Simulation summary

r²SCAN gives BaMg2PtIn [I4mm] a states at Fermi level with spin-orbit coupling of 0.65 per eV per atom. r²SCAN gives La3NiGaS7 [P63] (at 600 K) a lattice thermal conductivity of 1.0 W/(m K), an isotopically pure lattice thermal conductivity of 1.0 W/(m K), a lattice thermal conductivity in 100 nm grains of 0.83 W/(m K), a lattice thermal diffusivity of 0.56 mm²/s, an isochoric heat capacity of 1.78 MJ/(m³ K) and a heat capacity weighted anharmonic linewidth percent of frequency of 5.4. r2SCAN+D3(BJ) gives Sn2ZrSe6 [R-3] (biaxial ε∥ = -1.2%, (0001) plane) an energy relative to the unstrained cell of 2.843 meV/atom and a mean in-plane stress, positive in tension of -1.483 GPa. r2SCAN+rVV10 predicts that the (100) K3SbS3 surface [P213] has a surface energy of 0.33 J/m². r²SCAN predicts that La2Ni [C2/m] has an energy of formation of -0.19 eV per atom. vdW-DF3-opt1 predicts that a sheet of In2PbF4 [I4/mmm] (2 layers) has a cleavage energy of 0.42 J/m². r2SCAN+D3(BJ)-ATM predicts that a 2D sheet of MgMoF6 [C2/m] (number of layers: 2) has a cleavage energy of 0.25 J/m². HSE gives amorphous Te-Sb-Si-Se (21 at.% Sb, 16 at.% Si and 6.3 at.% Se, balance Te) (remark: a learned potential made the glass) a calculated gap without tail states of 1.602 eV. r²SCAN predicts that BaSi(PO4)2 [C2/m] (T = 600 K) has a frequency below which heat is carried (50%) of 162 cm-1 and a frequency below which heat is carried (90%) of 539 cm-1. r2SCAN+rVV10 gives SrGa2UCl8 [P2/m] a magnetisation of 0.063 T. HSE06 with r2SCAN's spin-orbit shift predicts that monolayer indium oxybromide stacked on monolayer BiITe has a calculated lower sheet's gap of 1.17 eV and a calculated upper sheet's gap of 3.65 eV. r²SCAN gives Sc2Co5SnB2 [P4/mbm] a states at Fermi level with spin-orbit coupling of 0.27 per eV per atom. HSE predicts that Na2MgPuCl8 [P2/m] has a calculated least direct gap of 2.07 eV. r²SCAN gives Ba2LaTaO6 [P21/c] a density of 7.08 g/cm³, an energy above competing phases of -31 meV/atom and a cohesive energy of 6.68 eV/atom. r2SCAN+rVV10 gives r-BN [R3m] a barrier to sliding of 0.97 meV/Å² and a barrier to sliding, at the harder gap if there are two of 0.97 meV/Å². r²SCAN predicts that CoNiCuAl [F-43m] has a log moment slope with log volume of 1.58 and a hydrostatic bulk modulus of 163 GPa.